Simulation summary

Task: estimate the GGA-PBEsol result for ordered Cs0.5K0.5F [#123].
Answer: unit-cell volume (4 atoms) 93.02 Å³ and volume per atom 23.25 Å³

Task: estimate the PET-OMAD-S (machine-learned potential) result for ZrW2MoN4 [P2/m].
Answer: cell volume V 82.95 Å³ and number of atoms in the cell 8